Within r2SCAN, Al1 C3 Ho3 (Pnma) (remark: 4f levels left out) is found to have a computed band gap of 0.09 eV.
Within r2SCAN+U, BiCoPtO6 (P-31c) is found to have a computed band gap of 0.00 eV.
Ba3InAs3 (Pnma) was studied in r2SCAN+rVV10, where its magnetic moment equals 0.00 μB per atom.
Within r2SCAN, Al1 Ga1 Li2 Ni2 Zr2 (P-4m2) is found to have an energy above hull of 0.0 meV/atom, a cohesive energy of 4.32 eV/atom and a density of 6.00 g/cm³.
Within HSE06+BSE, ScAlN2 (R3m) is found to have a binding energy of the lowest direct exciton of 0.563 eV, an energy of the lowest bright exciton of 3.443 eV and a refractive index at 589 nm with excitons of 2.415.
Electrons in Ag3Co(CN)6 (P-31m) was studied in r2SCAN+SOC, where its Seebeck coefficient at 900 K (doping 1e+18 per cm³) equals -782 μV/K, its Seebeck coefficient at 900 K (doping 1e+19 per cm³) equals -584 μV/K, its Seebeck coefficient at 900 K (doping 1e+20 per cm³) equals -385 μV/K and its Seebeck coefficient at 900 K (doping 1e+21 per cm³) equals -187 μV/K.
F6 Ga1 Ti1 (P-1) was studied in r2SCAN+U, where its highest phonon frequency equals 683 cm-1, its highest longitudinal phonon frequency at gamma equals 683 cm-1, its mean phonon frequency equals 301 cm-1, its Debye temperature of the mean phonon frequency equals 577 K, its widest phonon gap equals 29 cm-1 and its zero point energy equals 55.9 meV/atom.
Pt1 S4 Sn1 (P3m1) (-2% biaxial strain in the (0001) plane) was studied in B3LYP, where its computed smallest direct gap equals 2.771 eV.